Computed values

[r2SCAN] CaRh2Sn (No. 123): mean Bader charge (Ca) = 1.26 e, mean Bader charge (Rh) = -0.79 e, mean Bader charge (Sn) = 0.32 e
[r2SCAN+rVV10 with HSE06 band edges] 2H-MoS2 (No. 194), copper at an interstitial site, Δμ at the growth limit of lowest defect ΔHf: formation energy with Fermi level at valence band top (charge +1) = 0.16 eV, formation energy with Fermi level at valence band top (charge 0) = 1.54 eV, formation energy with Fermi level at valence band top (charge -1) = 3.24 eV
[LDA] ordered Mg0.5Cd0.5Se (No. 115): energy of mixing from MgSe and CdSe in the F-43m structure = 1.581 meV/atom
[r2SCAN] Na5H7Se4O18 (No. 2): shear modulus = 17.6 GPa, Young's modulus = 45.2 GPa, Poisson ratio = 0.28, density = 3.02 g/cm³, hydrostatic bulk modulus = 34.5 GPa, universal anisotropy index = 0.39
[r2SCAN+rVV10] Cs2BaCl4 (No. 55): mean Bader basin volume (Cs) = 38.1 Å³, mean Bader basin volume (Ba) = 28.2 Å³, mean Bader basin volume (Cl) = 38.0 Å³
[PBEsol] ordered Ga0.75Al0.25As (No. 156), neutral arsenic-on-gallium antisite (site 2 of 6), cell size N_atoms = 48: theoretical gap between filled and empty levels = 0.000 eV
[r2SCAN] Ca2Pd2Ge3 (No. 63): mean interband ε2 from 800 to 2500 nm = 20
[HSE06+D3] Cl (No. 61): electron effective mass = 2.76 electron masses
[HSE06] Be2HgZnTe4 (No. 25): volume = 26.9 Å³ per atom
[HSE06+SOC] Y4C7 (No. 14), electrons as charge carriers: highest power factor over relaxation time (with a coefficient of at least 100 microvolt per K, 600 K) = 11 ×10¹⁰ W/(m K² s), highest power factor over relaxation time (with a coefficient of at least 100 microvolt per K, 900 K) = 21 ×10¹⁰ W/(m K² s)
[EAM (force field)] Ti3Mo3PtAl (R3): shear modulus (Hill average) = 62.89 GPa, Young's modulus (Hill average) = 167.2 GPa, elastic constant C11 = 234.9 GPa, elastic constant C12 = 110.0 GPa, elastic constant C13 = 135.7 GPa, elastic constant C33 = 238.0 GPa
[HSE06+SOC] In0.1875Al0.5625Ga0.25As0.9375Sb0.0625/Ge on Ge(110): hole barrier from the first layer into the second = -0.684 eV, theoretical first layer's gap = 1.538 eV, theoretical second layer's gap = 0.716 eV
[EAM (force field)] AgCu2 (I4/mmm), (110) surface, 9.6 Å film: surface energy = 1.15 J/m²
[r2SCAN] ordered Ba0.25Ca0.75Pd2 (No. 156): field gradient Vzz (Ba) = 1.10 ×10²¹ V/m², field gradient's asymmetry (Ba) = 0.00, quadrupole coupling size (Ba) = 6.30 MHz, highest NQR line (Ba) = 3.15 MHz
[PBEsol+DMFT at 600 K with a fixed double counting, paramagnetic] FeAu3 (No. 123): paramagnet's gap by DMFT = 0.0 eV, largest instantaneous local moment along one axis by DMFT = 2.91 μB, lasting local moment by DMFT = 2.84 μB
[HSE06] HfTa2WO10 (No. 99), +3.6% [110]/[001] shear strain: theoretical smallest direct gap = 3.353 eV, energy relative to the unstrained cell = 1.370 meV/atom, shear stress = 0.870 GPa